Calculated properties

[r2SCAN] monoclinic Ga2Se2S in Cc, monoclinic (remark: signs depend on the cell's orientation): piezoelectric stress coefficient (e11) = 0.17 C/m², piezoelectric stress coefficient (e12) = 0.04 C/m², piezoelectric stress coefficient (e13) = -0.06 C/m², piezoelectric stress coefficient (e15) = 0.07 C/m², piezoelectric stress coefficient (e24) = 0.09 C/m², piezoelectric stress coefficient (e26) = 0.05 C/m²
[r²SCAN+rVV10] RhBi4 in Ia-3d: shear modulus = 15 GPa, Young's modulus = 41 GPa
[r2SCAN] rhombohedral thallium lead chromium oxide Tl2PbCr2O8 in R-3m, rhombohedral: electron mass (in the ab plane) = 1.3 m_e, electron mass (along c) = 11 m_e
[LDA] tetragonal AlB4P4Sb in I-4, tetragonal: hole mass (harmonic mean over directions) = 0.398 m_e